formula & symmetry & system & functional & remark & defect formation energy at mid-gap [eV] \\
\hline
Y$_{2}$K$_{5}$Si$_{4}$O$_{13}$F & #11 & Zr atom occupying an Y lattice site (Zr$_\text{Y}$), Wyckoff 2e, fractional coordinates (0.83, 0.25, 0.61), defect formation energy minimized over allowed chemical potentials & r²SCAN with HSE06 band edges & further charges may be stable & -0.39 \\
SnHgAg$_{2}$Te$_{2}$Se$_{2}$ & #5 & missing Se atom (v$_\text{Se}$), under the most favorable growth conditions for the defect & r²SCAN+rVV10 with HSE06 band edges & further charges may be stable & 1.10 \\